When Ti2TaNbCu8 (space group C2/m) (-2% biaxial strain in the (010) plane) is calculated with DFT (r2SCAN), the lowest optical phonon at the zone centre (negative if imaginary) is 84.72 cm⁻¹. We ran PBEsol+DMFT on the NiAuSn2 (001) surface (space group Pmmn) (9.0 Å film) and found that its largest lasting moment of a d shell in the paramagnet is 0.044 μB, its largest instantaneous moment of a d shell is 0.948 μB and its mass enhancement of the quasiparticles is 1.092. We ran DFT-PBEsol on Sr3ZnIn2 (space group P4/mmm) and found that its lowest optical phonon at the zone centre (negative if imaginary) is 57.54 cm⁻¹. When MnFe4Al3 (space group P4/mmm) (-1% uniaxial strain along [001]) is calculated with hybrid DFT (HSE06), the net moment is 1.88 μB per atom.